We ran r²SCAN on Dy₂MgTiO₆ in R3m and found that its unit cell volume (hexagonal axes) is 388.8 Å³ and its number of formula units Z is 3.
We ran r²SCAN on La2SiON2Cl2 in I-4 and found that its unit cell volume is 1197 Å³ and its number of formula units Z is 8.
When Ge₃Si₂ in Imma is calculated with r²SCAN, the unit-cell volume is 432.4 Å³ and the number of formula units Z is 4.
When Ni₂P in P-62m is calculated with PBE0, the cell volume V is 96.30 Å³ and the number of formula units Z is 3.
When TaSe₂ in R-3m is calculated with rev-vdW-DF2, the volume of the unit cell (hexagonal axes, 9 atoms) is 203.6 Å³.
When WMoS3Te in P21/m is calculated with rVV10, the volume of the conventional unit cell (12 atoms) is 248.9 Å³.
We ran MACE-MPA-0 (machine-learned potential) on HfWN₂ in P-6 and found that its unit-cell volume (12 atoms) is 138.9 Å³.
When Na₂RuBr₆ in Fm-3m is calculated with OFR2, the volume of the unit cell is 995.2 Å³, the number of formula units Z is 4 and the volume per atom is 27.64 Å³.
We ran HSE06 on K2PdS2 in Cmc21 and found that its unit cell volume is 501.8 Å³ and its number of atoms in the cell is 20.
When AgIn₂ in R-3m is calculated with PBE, the unit cell volume (hexagonal axes, Z = 3) is 214.0 Å³.
When cubic SrTiO₃ in Pm-3m is calculated with PBEsol, the volume of the conventional unit cell (5 atoms) is 58.92 Å³.
When Pb₃SSeTe in P3m1 is calculated with PET-OMAD-S (machine-learned potential), the volume of the unit cell is 174.4 Å³ and the number of formula units Z is 1.
When CaPd2Si2 in Fmmm is calculated with PBEsol, the unit cell volume is 341.6 Å³ and the number of formula units Z is 4.
When K4ZnP2 in R-3m is calculated with PBEsol, the cell volume V (hexagonal axes) is 689.5 Å³ and the number of atoms in the cell is 21.
We ran HSE06 on HgAl₂SiP₄ in I-42m and found that its unit cell volume (Z = 2) is 331.8 Å³.
We ran SCAN on L12 ZrIr₃ and found that its unit-cell volume (4 atoms) is 59.87 Å³.